First-principles data

Pd3Se4 (space group C2/m, No. 12) by hybrid DFT (HSE06) → conventional cell volume 272.5 Å³, number of formula units Z 2, volume per atom 19.47 Å³